crystal	symmetry	functional	remark	result
rock-salt CdS	Fm-3m	r²SCAN	-	conventional cell volume (8 atoms) 162.2 Å³
Sc2AlB3N6	P-6, hexagonal	PET-OMAD-S+D3(BJ) (machine-learned potential)	-	volume of the conventional unit cell 138.1 Å³; number of formula units Z 1
zirconium nickel germanide ZrNiGe	Pnma, orthorhombic	PET-OMAD-S (machine-learned potential)	-	unit cell volume 182.6 Å³; number of formula units Z 4
cadmium magnesium zinc telluride CdMgZnTe3	Cc, monoclinic	r²SCAN	-	volume of the unit cell 777.9 Å³; number of atoms in the cell 24
WReS3Se	P3m1, trigonal	HSE06+D3(BJ)	-	volume of the unit cell 101.8 Å³; number of formula units Z 1; volume per atom 16.97 Å³
chromium molybdenum oxide Cr2MoO6	Aea2, orthorhombic	PBE+U	-	unit cell volume (Z = 4) 455.0 Å³; volume per atom 12.64 Å³
CuZn2GaSe4	I-4	HSE06	-	unit cell volume (16 atoms) 362.4 Å³
AgGaSn2 intermetallic	P4/mmm, tetragonal	PET-OMat-S (machine-learned potential)	-	cell volume (Z = 1) 91.99 Å³
CsBS2	R-3c, rhombohedral	r2SCAN+rVV10	-	unit-cell volume (hexagonal axes, 72 atoms) 2146 Å³; volume per atom 29.80 Å³
TlGeSbO4	P2_1/m, monoclinic	r2SCAN+rVV10	-	unit cell volume (Z = 2) 238.0 Å³
lanthanum indium selenide LaInSe3	Pnma, orthorhombic	mBEEF	-	volume of the conventional unit cell (Z = 4) 543.0 Å³; volume per atom 27.15 Å³
barium zinc oxide BaZn2O3	Immm, orthorhombic	rigid-ion Morse (force field)	doubtful: it relaxed to a cell whose proportions differ from the given one's by over 8%	unit cell volume (Z = 2) 154.6 Å³; volume per atom 12.88 Å³
CuSbTeSe	Pnma, orthorhombic	HSE06	-	unit cell volume (16 atoms) 431.2 Å³; volume per atom 26.95 Å³
ZrWGe	Ima2	PBEsol	-	unit cell volume (12 atoms) 203.8 Å³
ZrNi2Cu3 intermetallic	P6/mmm, hexagonal	HSE06	-	conventional cell volume (6 atoms) 79.81 Å³; volume per atom 13.30 Å³
ScHfIr2 intermetallic	Fm-3m, cubic	r²SCAN	-	unit cell volume 272.9 Å³; number of formula units Z 4
bismuth zinc sulfide Bi2ZnS4	Fd-3m, cubic	r²SCAN	-	cell volume V (56 atoms) 1401 Å³
orthorhombic calcium fluoride	-	vdW-DF-C09	-	unit cell volume (12 atoms) 146.2 Å³
potassium tin arsenide K2SnAs2	Ibam, orthorhombic	CHGNet 0.3.0+D3(BJ) (machine-learned potential)	-	unit cell volume (Z = 4) 627.8 Å³; volume per atom 31.39 Å³
ordered ScGa0.5Al1.5	R-3m, rhombohedral	r²SCAN	-	unit cell volume (hexagonal axes, 18 atoms) 318.5 Å³
Sr3NdV4O12	Cm	PBE+U	-	conventional cell volume (Z = 2) 480.8 Å³; volume per atom 12.02 Å³
calcium cadmium tin arsenide CaCdSn2As4	I-4, tetragonal	r2SCAN+rVV10	-	unit cell volume (16 atoms) 475.5 Å³
strontium hafnium titanium oxide Sr2HfTiO6	Fm-3m, cubic	PBEsol	doubtful: the cells may differ in a second way, such as a distortion that only some of them made, so their differences needn't come from the stated change	volume of the unit cell 510.8 Å³; number of formula units Z 4
Zn6S2Se3Te	P3m1, trigonal	r²SCAN	-	unit cell volume (Z = 1) 271.2 Å³; volume per atom 22.60 Å³